* ZnSiO3 (zinc metasilicate) in P2_12_12_1: r²SCAN heat of formation -2.35 eV atom⁻¹ [experiment: ZnSiO3 (phase not stated): formation enthalpy -1260 kJ/mol, or -2.612 eV/atom (298 K)]
* MgCdSn2O4 in Pmm2: r2SCAN+D3(BJ) heat of formation -1.58 eV atom⁻¹
* K2BiIrO6 in Fm-3m: r²SCAN heat of formation -1.17 eV atom⁻¹
* SrPt3Ag2 in P6/mmm: SevenNet-0 (machine-learned potential) heat of formation -0.42 eV atom⁻¹